Simulation summary

AlYBa2S5 in Cmc21 by r²SCAN+rVV10 -> spontaneous polarization 29.7 μC/cm², upper-bound estimate of the polarization reversal barrier Eb 195 meV atom⁻¹, upper bound on the polar well depth 181 meV atom⁻¹, upper limit on the intrinsic ferroelectric switching field Esw 104 MV/cm, energy difference ΔE (non-polar reference minus polar structure) 181 meV atom⁻¹